Q: What does GGA-PBE give for potassium fluoride (KF) (Fm-3m) (at 15 gigapascals)?
A: The C_P(T = 300 K) is 44.98 J/(mol K) and the entropy S at T = 298.15 K is 52.84 J/(mol K).
Measurements on KF (Fm-3m) at ambient pressure find a heat capacity of 49 J/(mol K) (298 K) and a standard entropy of 66.55 J/(mol K) (298 K).

Q: What does a learned potential, harmonic, at constant volume, on a structure that the potential relaxed and DFT didn't give for Sc6Be16Si7 (P-6)?
A: The harmonic phonon heat capacity at 298 K calculated with a machine-learned potential is 534 J/(mol K).

Task: estimate the a learned potential, harmonic, on a structure that the potential relaxed and DFT didn't result for Ruddlesden-Popper Sr2TiO4 (I4/mmm).
Answer: upper edge divided by lower edge of the lowest-frequency gap in the phonon spectrum computed with a machine-learning force field (1 without a gap) 1, E_ZP (ML potential) 57.1 meV/atom and vibrational entropy at 298 K from a machine-learning potential 156.1 J/(mol K)
Measurements on it find a standard entropy of 159 J/(mol K) (tetragonal, 298 K).

Task: estimate the GGA-PBEsol result for SiSn (R-3m).
Answer: lowest q = 0 optical phonon frequency ν_opt (minus sign if imaginary) 51.43 1/cm, mean linear expansion coefficient α at room temperature 0.466 ×10⁻⁶ K⁻¹, Gruneisen gamma at room temperature 0.051, C_P(T = 300 K) 45.96 J/(mol K) and entropy S at T = 298.15 K 66.88 J/(mol K)

Task: estimate the PET-OMAD-S (machine-learned potential) result for double perovskite Cs2NaScF6.
Answer: lowest q = 0 optical phonon frequency ν_opt (minus sign if imaginary) 73.58 1/cm, mean linear expansion coefficient α at room temperature 34.04 ×10⁻⁶ K⁻¹, Gruneisen gamma at room temperature 1.778, C_P(T = 300 K) 238.1 J/(mol K) and entropy S at T = 298.15 K 322.6 J/(mol K)

Q: What does a learned potential, quasi-harmonic to first order, at constant pressure, on a structure that the potential relaxed and DFT didn't give for DyMg4CuAg4 (P4mm)?
A: The heat capacity at constant pressure at 300 K by a learned potential is 247 J/(mol K).

Q: What does PET-OMAD-S (machine-learned potential) give for CdZn2S2Te (P3m1)?
A: The entropy S at T = 298.15 K is 218.16 J/(mol K).

Task: estimate the GGA-PBEsol result for Li4MgZn3As4 (P-43m).
Answer: mean linear expansion coefficient α at room temperature 16.26 ×10⁻⁶ K⁻¹, Gruneisen gamma at room temperature 1.308, C_P(T = 300 K) 275.8 J/(mol K), entropy S at T = 298.15 K 349.8 J/(mol K) and Δn (n_e − n_o) 0.000

Q: What does PET-OMAD-S (machine-learned potential) give for rutile stannic oxide (SnO2) (P4_2/mnm)?
A: The entropy S at T = 298.15 K is 57.03 J/(mol K).
As measured, it has a standard entropy of 49.04 J/(mol K) (cassiterite, 298 K).

Task: estimate the GGA-PBEsol result for half-Heusler NbCoSb.
Answer: lowest q = 0 optical phonon frequency ν_opt (minus sign if imaginary) 198.9 1/cm, mean linear expansion coefficient α at room temperature 8.552 ×10⁻⁶ K⁻¹, Gruneisen gamma at room temperature 1.882, C_P(T = 300 K) 74.58 J/(mol K) and entropy S at T = 298.15 K 104.67 J/(mol K)

Task: estimate the PBEsol, quasi-harmonic to first order, at constant pressure, with the electrons' part, if any result for Li2AgCl3 (P-3m1).
Answer: C_p at room temperature (PBEsol) 153.0 J/(mol K)

Q: What does PET-OMAD-S (machine-learned potential) give for HgCdS2 (R3m)?
A: The lowest q = 0 optical phonon frequency ν_opt (minus sign if imaginary) is 29.83 1/cm, the mean linear expansion coefficient α at room temperature is 3.879 ×10⁻⁶ K⁻¹, the Gruneisen gamma at room temperature is 0.447, the C_P(T = 300 K) is 93.52 J/(mol K) and the entropy S at T = 298.15 K is 160.72 J/(mol K).